DFT results

According to r²SCAN+SOC, LaAuZnSb2 (P3m1, trigonal) has a cell volume (Z = 1) of 139.0 Å³. At the r²SCAN+rVV10 level, V6Mo (R-3) shows a unit cell volume (hexagonal axes) of 282.9 Å³ and a number of atoms in the cell of 21.